Computed values

## triclinic Ba₂CBi (space group P1)
r2SCAN+rVV10 results
conventional cell volume: 1099 Å³
number of formula units Z: 8